[r²SCAN with HSE06 band edges] MgB9N (R-3m), interstitial H, in the growth that favours it most (remark: further charges may be stable): formation energy (charge -1, Fermi level at VBM) = 4.18 eV
[DFT-r2SCAN] Ba3Sc2O6 (I4/mmm): NN Sc–O separation = 1.96 Å, NN Ba–O separation = 2.66 Å
[DFT (LDA)] DyFe3Co2 (P6/mmm), compare: mixture (remark: 4f levels left out): LDA equilibrium volume = 12.64 Å^3/atom, LDA formation energy = -0.005 eV atom⁻¹
[r²SCAN+rVV10] Cs2PuO2Br4 (C2/m): effective DOS N_v (T = 300 K) = 4.1e+19 cm^-3, E(VB) − E(VB−1) in the spin channel of the valence-band maximum = 0.32 eV, energy distance to the opposite-spin VBM = 0.23 eV
[PET-OMAD-S (machine-learned potential)] orthorhombic ordered Sn0.75Si0.25O2 (Immm): lowest ω_opt(Γ) (< 0 if imaginary) = 103.6 cm-1, directionally averaged lattice thermal conductivity κ_L at 300 K = 16.91 W m⁻¹ K⁻¹, isotopically pure lattice thermal conductivity κ_pure at 300 K, averaged over x, y and z = 17.44 W m⁻¹ K⁻¹
[DFT-r2SCAN] tetragonal FeNi6Cu (P4/mmm): net magnetization = 0.9 μB/atom
[DFT-r2SCAN] orthorhombic ordered RhCd0.5Zn1.5 (Cmmm): D(E) averaged from about 0.2 eV below to about 0.2 eV above E_F = 0.317 states/eV per atom
[r²SCAN shifted to the HSE06 gap] orthorhombic YbH2 (ytterbium dihydride) (Pnma): static index of refraction (electronic only) = 2.83, ε_inf = 8.01, refractive index at a wavelength of 589 nm = 3.97, Δn(λ → ∞) = 0.080, optical birefringence at 589 nm = 0.270, threshold energy for direct absorption of 1 per micrometer = 1.93 eV
[HSE06 + spin-orbit coupling] HfTiSe4 (P2/m), electrons: thermopower S with 1e+18 carriers/cm³ at 300 K = -525 μV/K, thermopower S with 1e+19 carriers/cm³ at 300 K = -349 μV/K, thermopower S with 1e+20 carriers/cm³ at 300 K = -182 μV/K, thermopower S with 1e+21 carriers/cm³ at 300 K = -77 μV/K
[DFT-r2SCAN] La2SiBC (P21/m): calculated band gap = 0.0 eV
[DFT-r2SCAN] tetragonal FeNiAu2 (P4mm): reflectance at 450 nm = 57 %, reflectance at 550 nm = 62 %, reflectance at 633 nm = 62 %, reflectance at 650 nm = 63 %
[r²SCAN+rVV10] monoclinic Zn(C2H3O2)2·2H2O (C2/c): bulk modulus K = 19 GPa
[r²SCAN+DMFT at 600 K with a fixed double counting] orthorhombic Gd2Co2Al (Immm): magnetic-ion PDOS normalized to the total DOS at the poorer DMFT gap edge (0 when the gap is absent or determined by a wide band) = 0.00 %
[DFT-r2SCAN] orthorhombic Ca2HfH8 (Imm2): energy separation between the two highest valence bands = 0.01 eV
[DFT-r2SCAN] tetragonal Zn2InSn2 (P4/mbm): volume-specific absorption cross-section σ_abs/V of a small sphere in H₂O (400–700 nm) = 3.7 μm²/μm³, volume-specific absorption cross-section σ_abs/V of a small sphere in H₂O (700–1350 nm) = 0.96 μm²/μm³
[DFT-r2SCAN] rhombohedral Ga2Ti5N3 (R-3m): ε_1 at 633 nm = -2.4, imaginary part of the relative permittivity at 633 nm = 22
[DFT-r2SCAN] monoclinic Ca2Rh2In3Sn (Cm): G = 31.8 GPa, modulus of elasticity in tension = 83.2 GPa, Poisson's ratio ν = 0.31, density = 7.00 g/cm3, bulk modulus = 71.2 GPa, A^U = 0.91
[r²SCAN+rVV10] monoclinic C15H18ClNO2 (P21): mean Bader charge on carbon atoms = 0.16 e, mean Bader charge on hydrogen atoms = 0.08 e, mean Bader charge on oxygen atoms = -1.28 e, mean Bader charge on nitrogen atoms = -1.08 e, mean Bader charge on chlorine atoms = -0.28 e
[r²SCAN+rVV10] triclinic NH4(C2HO4)(C2H2O4)·2H2O (P-1): avg. Bader vol. (C) = 4.6 Å^3, avg. Bader vol. (H) = 1.8 Å^3, avg. Bader vol. (O) = 16.3 Å^3, avg. Bader vol. (N) = 15.1 Å^3
[r²SCAN+U] monoclinic SrMoO3 (strontium molybdate(IV)) (P21/m): density = 5.99 g/cm3; vs experiment: SrMoO3 (perovskite, Pm-3m): density 6.12 g/cm³ (from unit-cell volume)
[r²SCAN+rVV10] orthorhombic ReO2Cl3 (Pnnm): RMS atomic displacement (Re, a axis, 298 K) = 0.138 Å, rms displacement of Re along the b axis at 298 K = 0.113 Å, r.m.s. amplitude of thermal vibration of Re along the c-axis at T = 298 K = 0.147 Å, RMS atomic displacement (O, a axis, 298 K) = 0.180 Å, rms displacement of O along the b axis at 298 K = 0.155 Å, r.m.s. amplitude of thermal vibration of O along the c-axis at T = 298 K = 0.167 Å
[HISS] tetragonal BaRh2Zn2 (100) surface (I4/mmm), film 4.5 angstroms in thickness: calculated band gap = 0.0 eV
[DFT-r2SCAN] monoclinic Li2CeSe3 (C2/m): formation energy per atom = -1.6 eV atom⁻¹
[DFT-r2SCAN] Li2Mg3PuO6 (C2/m): volume magnetization μ_0M = 0.38 T